First-principles data

With AM05, we obtain for the (0 1 0) facet of Ni₃Si₄ (space group C2/m) (thickness t = 5.4 Å) (remark: doubtful: it includes the strain energy of another functional's geometry) a surface energy of 2.1 J/m2. With PET-MAD-S 1.6 (machine-learned potential), we obtain for Pt2AgSn4 (space group R-3m) a formation energy of -0.4 eV/atom. Calculations on Mn₃Rb₂CsCl₉ (space group R3̄m) with r2SCAN + SOC yield a magnetic anisotropy constant of -0.11 MJ/m³ and a magnetic anisotropy energy of -0.093 meV per magnetic atom. Calculations on Ga₄Pt₃MnY₂ (space group P4̄m2) with r²SCAN yield a plasma frequency of 3.39 eV, a rms Fermi velocity of 3.82 ×10⁵ m/s, a resistivity times mean free path of 17.5 ×10⁻¹⁶ Ω m², a lowest plasma frequency of 2.11 eV, a highest plasma frequency of 3.88 eV and a resistivity times mean free path along best axis of 13.4 ×10⁻¹⁶ Ω m². Calculations on In₂Ba₅Sb (space group I4/mcm) with r²SCAN yield a mean Bader basin volume (Ba) of 36.1 Å³, a mean Bader basin volume (In) of 51.4 Å³ and a mean Bader basin volume (Sb) of 63.4 Å³. Calculations on Mn₂FeC₆N₆ (space group P3̄1m) with r²SCAN yield a theoretical least direct gap of 3.27 eV. With r²SCAN, we obtain for ordered In₁.₅Ga₄.₅Sn (space group Immm) a mean Bader basin volume (In) of 24.7 Å³, a mean Bader basin volume (Ga) of 19.9 Å³ and a mean Bader basin volume (Sn) of 25.6 Å³. Calculations on CuAg (space group P4/mmm) with SevenNet-l3i5 (machine-learned potential) yield a lowest optical phonon at the zone centre (negative if imaginary) of 138.6 cm⁻¹.